DFT results

GaIn2AlN4 (P4/mmm)
functional: SevenNet-l3i5 (machine-learned potential)
cell volume: 91.01 Å³
number of atoms in the cell: 8

monoclinic Na2Li2ZrO4 (C2/m)
functional: DFT-LDA
conventional cell volume (18 atoms): 209.2 Å³

Mg2TiAl (P4/mmm)
functional: rSCAN
cell volume: 72.96 Å³
number of formula units Z: 1

CoSc2Ta3O6F12 (P-3)
functional: r2SCAN+rVV10
volume of the unit cell (Z = 1): 329.5 Å³
volume per atom: 13.73 Å³

tetragonal CsNbO3 (cesium niobate) (P4mm)
functional: MACE-MPA-0 (machine-learned potential)
unit cell volume: 96.34 Å³
number of atoms in the cell: 5
volume per atom: 19.27 Å³

RuCu5Al4 (P3m1)
functional: hybrid DFT (HSE06)
volume of the unit cell: 137.1 Å³
number of formula units Z: 1
volume per atom: 13.71 Å³

orthorhombic Ru3Co2RhAl6 (Cmmm)
functional: DFT (r2SCAN)
unit cell volume (24 atoms): 303.9 Å³

β-diniobium nitride
functional: DFT-LDA
cell volume V: 116.9 Å³
number of formula units Z: 3